{"formula": "Li2CuBi", "sg": "No. 216", "xc": "r²SCAN", "remark": "without spin-orbit coupling", "calculated band gap [eV]": 0.0}
{"formula": "BaSr2GaO4F", "sg": "No. 140", "case": "at 300 K", "xc": "r²SCAN", "cubic forces at classical thermal displacements percent of harmonic": 17, "four phonon percent of heat carrying phonons scattering": 9, "tunnelling percent of conductivity": 14}
{"formula": "Cs4Cu3F10", "sg": "C2", "xc": "r²SCAN", "bulk over shear modulus": 2.30, "longitudinal sound speed [km/s]": 3.21, "transverse sound speed [km/s]": 1.69, "mean sound speed [km/s]": 1.89, "Debye temperature [K]": 213, "minimum lattice thermal conductivity [W/(m K)]": 0.53}
{"formula": "magnesium aluminate spinel", "xc": "GW (G0W0@r2SCAN)", "calculated band gap [eV]": 8.7}
{"formula": "Y4ZnGa3", "sg": "No. 25", "xc": "r²SCAN", "elastic constant (C44) [GPa]": 42.3, "elastic constant (C55) [GPa]": 49.0, "elastic constant (C66) [GPa]": 71.2}
{"formula": "Bi6O8S", "sg": "No. 148", "case": "holes", "xc": "r2SCAN + spin-orbit coupling", "Seebeck coefficient at 300 K (doping 1e+18 per cm³) [μV/K]": 682, "Seebeck coefficient at 300 K (doping 1e+19 per cm³) [μV/K]": 485, "Seebeck coefficient at 300 K (doping 1e+20 per cm³) [μV/K]": 294, "Seebeck coefficient at 300 K (doping 1e+21 per cm³) [μV/K]": 127}
{"formula": "Cr3Si-type trimolybdenum silicide", "case": "vacancy-mediated Mo self-diffusion, path: the easiest that leads in all three directions", "xc": "r2SCAN on a learned potential's paths", "migration barrier in all three directions [eV]": 3.23}
{"formula": "UBi2O6", "sg": "No. 164", "case": "+1% biaxial strain in the (0001) plane", "xc": "HSE06+BSE", "remark": "doubtful", "binding energy of the lowest direct exciton [eV]": 0.322, "refractive index at 589 nm with excitons": 2.763}
{"formula": "CaMgZnF6", "sg": "P-31c", "case": "electrons", "xc": "r2SCAN + spin-orbit coupling", "highest power factor over relaxation time (300 K) [×10¹⁰ W/(m K² s)]": 3.0, "highest power factor over relaxation time (900 K) [×10¹⁰ W/(m K² s)]": 17}
{"formula": "SrY3In4", "sg": "No. 123", "xc": "r²SCAN", "elastic constant (C11) [GPa]": 103, "elastic constant (C12) [GPa]": 9.8, "elastic constant (C13) [GPa]": 46.4, "elastic constant (C33) [GPa]": 66.0, "elastic constant (C44) [GPa]": 44.7, "elastic constant (C66) [GPa]": 10.0}
{"formula": "La3Pt4Ge6", "sg": "P21/m", "xc": "r²SCAN", "energy of formation [eV/atom]": -1.0}
{"formula": "YNi2Sn3", "sg": "No. 139", "xc": "r²SCAN", "unscreened plasma energy of free electrons [eV]": 4.17, "least unscreened plasma energy over polarisations [eV]": 2.87, "lowest plasmon [eV]": 14.36, "sunlight absorbed by an opaque piece [%]": 43, "daylight through a 10 nm film [%]": 27, "width of hyperbolic range [eV]": 0.00}
{"formula": "YPdSn3", "sg": "I4mm", "xc": "r²SCAN", "width of hyperbolic range [eV]": 0.00, "mean interband ε2 from 800 to 2500 nm": 43}
{"formula": "Ca4Mg3H14", "sg": "No. 189", "xc": "r²SCAN", "electron Frohlich coupling": 2.20, "electron polaron binding [meV]": 252, "electron polaron mass [m_e]": 1.9, "hole Frohlich coupling": 2.38, "hole polaron binding [meV]": 274, "hole polaron mass [m_e]": 2.3}
{"formula": "In3IrAu2", "sg": "No. 123", "case": "on the lattice of Mg3IrAu2", "xc": "HSE06", "lowest optical phonon at the zone centre (negative if imaginary) [cm⁻¹]": 58.06}
{"formula": "NiPd5Se8", "sg": "F-43m", "xc": "r²SCAN", "bulk modulus [GPa]": 98}